formula & space group & method & remark & me* [m₀] \\
\hline
AgGaS2 & P3m1 & DFT (LDA) & doubtful: the cells may differ in a second way, such as a distortion that only some of them made, so their differences needn't come from the stated change & 0.27 \\
orthorhombic Sr₂BeUS₅ & Cmc2₁, No. 36 & DFT-r2SCAN & - & 12.00 \\
SrSiN2 & Pna21 & DFT-r2SCAN & - & 2.90 \\
orthorhombic Rb₂TiSb₂ & Ibam, No. 72 & r2SCAN+rVV10 & - & 3.00 \\